DFT results

1. Ti2CrMn2Fe [C2/m]: DFT (r2SCAN) (remark: doubtful) average Ti-site bond length (16 nearest neighbors) 2.881 Å